Calculated properties

r²SCAN+rVV10 run on Rb₂Cu₂ZrSe₄ (C2/m) finished: sunlight absorbed by an opaque piece = 72 %, daylight through a 10 nm film = 56 %, width of hyperbolic range = 0.00 eV, mean interband ε2 from 800 to 2500 nm = 1.2
r²SCAN+rVV10 run on La₂YSb₃ (P3̄m1) finished: sunlight absorbed by an opaque piece = 61 %, daylight through a 10 nm film = 37 %, width of hyperbolic range = 0.00 eV, mean interband ε2 from 800 to 2500 nm = 10
r2SCAN meta-GGA run on MgZrPd₂Bi₂ (I4̄2d) finished: sunlight absorbed by an opaque piece = 51 %, daylight through a 10 nm film = 21 %, width of hyperbolic range = 0.00 eV, mean interband ε2 from 800 to 2500 nm = 14
r2SCAN meta-GGA run on ordered Ag₂Te₀.₅Se₀.₅ (C2/c) finished: sunlight absorbed by an opaque piece = 63 %, daylight through a 10 nm film = 37 %, width of hyperbolic range = 0.00 eV, mean interband ε2 from 800 to 2500 nm = 6.5